| crystal | space group | system | theory | remark | result |
|---|---|---|---|---|---|
| 2H-tungsten diselenide | - | p-type carriers | HSE06+SOC | - | Seebeck coefficient at 600 K (doping 1e+18 per cm³) 614 μV/K; Seebeck coefficient at 600 K (doping 1e+19 per cm³) 416 μV/K; Seebeck coefficient at 600 K (doping 1e+20 per cm³) 226 μV/K; Seebeck coefficient at 600 K (doping 1e+21 per cm³) 62 μV/K |
| film of C15 LuIr2(111) on trigonal ZrSe2(0001) | - | - | r2SCAN+rVV10 | this method failed a lab check: work of separation | work of separation 1.52 J/m² |
| SrAcGaTiO6 | F-43m | - | PBE0 | without LO-TO splitting | highest zone-center phonon frequency 813 cm-1 |
| Y3RhCu2 | P4/mmm | - | r²SCAN | - | colour CIELAB (L*) 71; colour CIELAB (a*) 4; colour CIELAB (b*) 7; colour CIELAB (C*) 8 |